Ca2CuAu3 (space group Fmmm) by r2SCAN meta-GGA => average partial charge on calcium by Bader partitioning 1.45 e, average partial charge on copper by Bader partitioning -0.17 e, average partial charge on gold by Bader partitioning -0.91 e
PaNH2 (space group Pmmn) by r2SCAN meta-GGA => E above hull 0.0 meV per atom, E_coh per atom 5.01 eV/atom, density 10.02 g/cm3, heat of formation with spin-orbit effects included -1.073 eV/atom
La4Pt3 (space group R-3c) by r2SCAN meta-GGA => density of states at the Fermi level 0.82 per eV per atom
Ho2O2(CN2) (space group P-3m1) by rev-vdW-DF2 => formation energy -2.33 eV/atom
Ni2PtZn2 (space group C2/m) by r2SCAN meta-GGA => Drude plasma energy ħΩ_p 4.76 eV, √⟨v_F²⟩ 4.08 ×10⁵ m/s, λ × ρ0 10.1 ×10⁻¹⁶ Ω m², plasma frequency along the direction where it is lowest 4.55 eV, plasma frequency along the direction where it is highest 5.15 eV, product of resistivity and electron mean free path along the most favourable axis 9.39 ×10⁻¹⁶ Ω m²
Li4CuTaO6 (space group C2) by r2SCAN meta-GGA => largest magnetic moment from the spin density integrated over an atomic sphere 1.00 μ_B
BaCaMgTe3 (space group Cmcm), holes by r2SCAN+SOC => highest power factor normalised by the relaxation time at room temperature with a Seebeck coefficient of magnitude no less than 100 microvolts per K 5.1 ×10¹⁰ W/(m K² s)
Li2InYSe4 (space group P2/m) by PET-MAD-S 1.6 (machine-learned potential) => lowest ω_opt(Γ) (< 0 if imaginary) 55.79 cm^-1
La3ScMg2 (space group Cmmm) by r2SCAN meta-GGA => site-resolved magnetic moment (Sc) 0.10 μ_B
orthorhombic Cr3C2 (001) deposited on orthorhombic ScAlO3 (001) by r2SCAN+rVV10 => shortest interatomic distance across the interface 1.94 Å, dipole potential step across the interface 1.20 eV
Tb3Co4Sn13 (space group Pm-3n) by r2SCAN meta-GGA => electron occupation of the 5d subshell per terbium atom 2.3, EF-referenced center of mass of the occupied Tb 5d partial DOS -2.90 eV, electron occupation of the 3d subshell per cobalt atom 8.1, EF-referenced center of mass of the occupied Co 3d partial DOS -1.71 eV, electron occupation of the 5s subshell per tin atom 1.5, EF-referenced center of mass of the occupied Sn 5s partial DOS -7.33 eV
AuInS2 (space group Ibam) by r2SCAN+rVV10 => bulk-to-shear modulus ratio 2.20, speed of sound (longitudinal) 2.69 km s⁻¹, shear wave velocity 1.43 km s⁻¹, mean acoustic wave velocity 1.60 km s⁻¹, Debye characteristic temperature 165 K, lower limit of lattice thermal conductivity 0.37 W/m·K